## Al2H2Sr (P-3m1, trigonal)
PET-OMat-S (machine-learned potential) results
conventional cell volume (Z = 1): 83.34 Å³

## Ta11W (Cmmm, orthorhombic)
N12 results
unit cell volume (24 atoms): 419.9 Å³

## tetragonal OPd
HSE06 results
unit-cell volume: 49.48 Å³
number of formula units Z: 2

## Hg6SSe2Te3 (P3m1, trigonal)
LAK results
cell volume (12 atoms): 408.1 Å³

## C16H4Cl4N4 (P-1)
rVV10 results
unit-cell volume: 347.1 Å³
number of atoms in the cell: 28
volume per atom: 12.40 Å³

## beta-K2O4S
vdW-DF-cx results
cell volume: 434.3 Å³
number of atoms in the cell: 28
volume per atom: 15.51 Å³

## EuNdNi12P7 (P-6, hexagonal)
PBE+U results
unit-cell volume: 267.3 Å³
number of formula units Z: 1

## CaMgO4Si olivine
r2SCAN results
unit cell volume (28 atoms): 339.9 Å³

## AlAs3Ga3P (R3m, rhombohedral)
r2SCAN results
volume of the conventional unit cell (hexagonal axes): 531.7 Å³
number of formula units Z: 3
volume per atom: 22.16 Å³

## Zr3Ga5 (Cmcm)
r2SCAN results
unit cell volume (32 atoms): 567.4 Å³

## PtF3 (R-3c)
PET-OMat-S (machine-learned potential) results
volume of the unit cell (hexagonal axes, 24 atoms): 341.4 Å³

## AgBaN (C2/m, monoclinic)
r2SCAN+rVV10 results
unit cell volume (12 atoms): 279.5 Å³
volume per atom: 23.29 Å³

## Pb3S3Se2Sn2 (R3m, rhombohedral)
PET-MAD-S 1.6 (machine-learned potential) results
cell volume (hexagonal axes, 30 atoms): 811.6 Å³

## Bi2O2Se3Sr2 (C2/m, monoclinic)
r2SCAN results
cell volume (18 atoms): 446.2 Å³

## tetragonal H2Ti
r2SCAN results
unit cell volume: 42.60 Å³
number of formula units Z: 2
volume per atom: 7.100 Å³

## AsTeSe2 (P1)
HSE06 results
conventional cell volume: 352.4 Å³
number of atoms in the cell: 8

## O6Sr2TiZr (Amm2, orthorhombic)
SevenNet-l3i5+D3(BJ) (machine-learned potential) results
unit-cell volume: 270.6 Å³
number of formula units Z: 2

## C7H7NO3S (P-1, triclinic)
r2SCAN+rVV10 results
volume of the conventional unit cell: 365.2 Å³
number of atoms in the cell: 38

## Si3Ti (Cmcm, orthorhombic)
r2SCAN results
cell volume V (Z = 40): 2466 Å³

## AuCu2In2Ni (P3m1, trigonal)
PBEsol results
conventional cell volume (6 atoms): 90.49 Å³

## Cu2GaNi3 (Cmmm, orthorhombic)
r2SCAN results
unit cell volume: 134.3 Å³
number of formula units Z: 2

## Bi2O2Se (I4/mmm, tetragonal)
MS2 results
volume of the unit cell (10 atoms): 182.2 Å³
volume per atom: 18.22 Å³

## BiGaSn (Cm, monoclinic)
HSE12s results
remark: doubtful: the k-mesh, or the interpolation on it, may be too coarse
unit cell volume: 154.3 Å³
number of atoms in the cell: 6

## HfRu2Sb2Zr (R3m, rhombohedral)
PBEsol results
volume of the conventional unit cell (hexagonal axes): 367.9 Å³
number of formula units Z: 3